Task: estimate the DFT (PBEsol) result for Pt3Pd3V2 [#47].
Answer: cell volume 113.6 Å³ and number of atoms in the cell 8

Q: What does r²SCAN+U give for Nb6Fe2Ba4Rb3CsO24 [#160]?
A: The unit-cell volume (hexagonal axes) is 1633 Å³ and the number of formula units Z is 3.

Task: estimate the DFT (PBEsol) result for NdOCl [#67].
Answer: cell volume V 211.2 Å³ and number of atoms in the cell 12

Q: What does DFT (PBE) give for RuCu2Ga3 [Cmmm]?
A: The cell volume V is 195.2 Å³ and the number of formula units Z is 2.

Q: What does r²SCANh give for TiSrTeO6 [#149]?
A: The unit cell volume (9 atoms) is 124.3 Å³.

Task: estimate the MACE-MPA-0 (machine-learned potential) result for KTe2O6 [#227].
Answer: volume of the unit cell 1158 Å³ and number of atoms in the cell 72

Q: What does DFT-LDA give for Ag2Y2Se3S [#8]?
A: The conventional cell volume is 371.4 Å³ and the number of formula units Z is 2.

Q: What does SevenNet-l3i5 (machine-learned potential) give for Ni?
A: The unit cell volume (4 atoms) is 43.33 Å³.

Task: estimate the SevenNet-0 (machine-learned potential) result for AsRhF6 [R-3].
Answer: unit cell volume (hexagonal axes, Z = 3) 330.3 Å³

Task: estimate the DFT (PBEsol) result for Au.
Answer: volume of the unit cell (4 atoms) 67.95 Å³ and volume per atom 16.99 Å³

Task: estimate the DFT (PBEsol) result for IrFe2Rh6Ti3 [#12].
Answer: volume of the unit cell 323.0 Å³ and number of formula units Z 2

Q: What does r2SCAN meta-GGA give for TaP [#194]?
A: The volume of the conventional unit cell is 62.72 Å³, the number of formula units Z is 2 and the volume per atom is 15.68 Å³.

Task: estimate the r²SCAN+rVV10 result for TaCsSe3 [#186].
Answer: cell volume 301.4 Å³, number of atoms in the cell 10 and volume per atom 30.14 Å³

Task: estimate the DFT (PBE) result for TiTaC2 [#123].
Answer: volume of the conventional unit cell (Z = 1) 43.02 Å³

Task: estimate the r2SCAN meta-GGA result for monoclinic NiP2.
Answer: unit cell volume 175.7 Å³ and number of formula units Z 4

Q: What does r2SCAN meta-GGA give for ZrHf2ScN4 [#10]?
A: The cell volume (8 atoms) is 93.12 Å³.

Q: What does PET-OMat-S (machine-learned potential) give for W4BO [#119]?
A: The unit cell volume (12 atoms) is 164.5 Å³ and the volume per atom is 13.71 Å³.

Task: estimate the r2SCAN meta-GGA result for AlCu3Y2 [#166].
Answer: unit cell volume (hexagonal axes, Z = 3) 316.4 Å³

Task: estimate the r2SCAN meta-GGA result for defect chalcopyrite Ga2MnSe4.
Answer: unit cell volume (Z = 2) 352.5 Å³

Task: estimate the r2SCAN meta-GGA result for PtGeO3 [#15].
Answer: volume of the unit cell 1694 Å³ and number of atoms in the cell 160

Q: What does HSEsol give for HfY2MgO6 [#148]?
A: The cell volume V (hexagonal axes) is 368.9 Å³, the number of atoms in the cell is 30 and the volume per atom is 12.30 Å³.

Q: What does r²SCAN+U give for WLi4O5 [#8]?
A: The unit cell volume (Z = 8) is 695.2 Å³ and the volume per atom is 8.690 Å³.

Task: estimate the PET-OMAD-S (machine-learned potential) result for V2CdMgO7 [#5].
Answer: volume of the unit cell (Z = 2) 285.9 Å³

Q: What does r2SCAN meta-GGA give for Zr5Sb3O [P63/mcm]?
A: The cell volume V is 353.2 Å³, the number of formula units Z is 2 and the volume per atom is 19.62 Å³.

Task: estimate the r²SCAN+SOC result for A15 Mo3Si.
Answer: unit cell volume (8 atoms) 116.6 Å³

Q: What does r2SCAN meta-GGA give for MoRe2TaP4 [#156]?
A: The unit-cell volume is 116.5 Å³, the number of atoms in the cell is 8 and the volume per atom is 14.56 Å³.

Task: estimate the PET-OMat-S (machine-learned potential) result for Ti3Zn5 [P4/mmm].
Answer: cell volume 122.6 Å³ and number of formula units Z 1

Q: What does DFT (PBEsol) give for AuNb [#123]?
A: The volume of the unit cell (Z = 1) is 33.75 Å³ and the volume per atom is 16.88 Å³.

Q: What does PET-OMat-S (machine-learned potential) give for Pb4Sn4S4TeSe3 [R3m]?
A: The volume of the unit cell (hexagonal axes, 48 atoms) is 1361 Å³.

Q: What does r²SCAN+rVV10 give for PdCs2TeSe [#44]?
A: The unit cell volume is 347.8 Å³, the number of formula units Z is 2 and the volume per atom is 34.78 Å³.

Q: What does r2SCAN meta-GGA give for MoBaS3 [#150]?
A: The cell volume is 280.4 Å³ and the number of formula units Z is 2.

Q: What does r²SCAN+D3(BJ) give for Pt3Sn2S5Se5 [#156]?
A: The volume of the conventional unit cell (15 atoms) is 323.3 Å³.